We ran r²SCAN+U on CrFe3O6 (Cm, No. 8) and found that its site magnetic moment (max.) is 3.90 μB.
When VTaC2 (R-3m, No. 166) is calculated with r2SCAN, the site magnetic moment (max.) is 0.58 μB, the magnetization is 0.00 T, the magnitude of the spin polarization at the Fermi level is 0.0 % and the energy gain of the FM state over the most stable alternative spin configuration is -10 meV per magnetic atom.
As measured, MnCaO3 (Pnma) has an ordered moment of 2.75 μB (orthorhombic perovskite, for Mn). We ran PBE on MnCaO3 (Pnma, No. 62) and found that its site magnetic moment (max.) is 2.28 μB, its magnetization is 0.00 T and its energy gain of the FM state over the most stable alternative spin configuration is -59 meV per magnetic atom.
We ran r²SCAN+rVV10 on UNi3O6 (C2/m, No. 12) and found that its site magnetic moment (max.) is 1.57 μB, its magnetization is 0.00 T and its energy gain of the FM state over the most stable alternative spin configuration is -7 meV per magnetic atom.